{"compound": "niobium tungsten boride Nb₂W₃B₂", "space_group": "#12", "method": "r2SCAN", "atomic volume [Å³/atom]": 14}
{"compound": "scandium silicide Sc₃Si₅", "space_group": "#157", "system": "Si_Sc⁰, 24-atom supercell", "method": "HSEsol", "remark": "doubtful: the average over energy may be far from the value at the Fermi level itself, and can even change the other way", "density of states within about 0.4 eV of the Fermi energy [states/eV per atom]": 0.288}
{"compound": "aluminum nitride AlN", "system": "using the r²SCAN-relaxed structure", "method": "RPA", "bulk modulus K [GPa]": 206, "measured": "bulk modulus 207.9 GPa (hexagonal)"}
{"compound": "potassium zinc sulfide K₂ZnS₂", "space_group": "#72", "method": "r2SCAN+rVV10", "hull distance [meV per atom]": 0.0, "energy of cohesion [eV atom⁻¹]": 3.21, "crystallographic density Dx [g/cm3]": 2.69}
{"compound": "Co(OH)₂", "space_group": "#12", "method": "r2SCAN+U+rVV10 shifted to the HSE06 gap", "lowest photon energy with direct absorption coefficient α_dir ≥ 1 μm⁻¹ [eV]": 4.75, "calculated absorption onset energy minus bandgap [eV]": 0.43, "lowest photon energy with direct absorption coefficient α_dir ≥ 10 μm⁻¹ [eV]": 5.98, "direct contribution to the absorption coefficient at 589 nm [per μm]": 0.00, "theoretical maximum power conversion efficiency of a 0.5 μm thick solar cell from direct absorption [%]": 0.0}
{"compound": "stannite-type Zn₂CuGaSe₄", "method": "PBE0", "atomic volume [Å³/atom]": 23}
{"compound": "Be₂SnGeAs₄", "space_group": "#82", "method": "HSE06", "calculated Eg^dir [eV]": 1.61}
{"compound": "gold aluminum sulfide AuAlS₂", "space_group": "#15", "method": "r2SCAN", "mean Bader atomic volume of gold [Å3]": 24.2, "mean Bader atomic volume of aluminum [Å3]": 4.7, "mean Bader atomic volume of sulfur [Å3]": 23.5}
{"compound": "ordered Mg₀.₇₅Zn₀.₂₅O", "space_group": "#123", "method": "r2SCAN", "energy spacing of the two uppermost valence bands [eV]": 0.50}
{"compound": "yttrium manganese sulfide Y₃MnS₆", "space_group": "#36", "method": "r2SCAN", "calculated Eg^dir [eV]": 0.23}
{"compound": "trirutile Ta₂VO₆", "method": "r2SCAN", "remark": "not the ground state", "G_Hill [GPa]": 94.85, "Hill Young's modulus EH [GPa]": 247.5, "elastic constant C11 [GPa]": 274.3, "elastic constant C12 [GPa]": 194.3, "elastic constant C13 [GPa]": 144.7, "elastic constant C33 [GPa]": 392.4}
{"compound": "cesium tin sulfide Cs₂SnS₂", "space_group": "#14", "method": "r2SCAN+rVV10", "hull distance [meV per atom]": 75, "energy of cohesion [eV atom⁻¹]": 3.34, "crystallographic density Dx [g/cm3]": 4.04, "energy of formation including the spin-orbit interaction [eV atom⁻¹]": -1.107}
{"compound": "ErNi₂B₂C", "space_group": "#139", "method": "r2SCAN", "magnitude of CQ(B) [MHz]": 1.27, "highest NQR transition frequency for B [MHz]": 0.637, "Vzz at the C nucleus [×10²¹ V/m²]": -1.73, "C-site field-gradient asymmetry parameter": 0.00}
{"compound": "magnesium beryllium sulfide MgBeS₂", "space_group": "#122", "system": "Fe_Mg, at the chemical potential limit most favorable to the defect", "method": "r2SCAN with HSE06 band edges", "remark": "further charges may be stable", "ΔHf (EF = E_VBM + Eg/2) [eV]": 0.14}
{"compound": "RuB2", "space_group": "Pmmn", "method": "HSE06+SOC", "Seebeck tensor component Saa at 300 K without doping [uV/K]": 7, "Seebeck tensor component Saa at 600 K without doping [uV/K]": 13, "Seebeck tensor component Saa at 900 K without doping [uV/K]": 16, "Seebeck tensor component Sbb at 300 K without doping [uV/K]": 2, "Seebeck tensor component Sbb at 600 K without doping [uV/K]": 3, "Seebeck tensor component Sbb at 900 K without doping [uV/K]": 5}
{"compound": "Nb-V-Mo compound Nb₂V₃Mo", "space_group": "#166", "method": "r2SCAN", "resistivity–mean free path product along the worst axis [×10⁻¹⁶ Ω m²]": 22.6}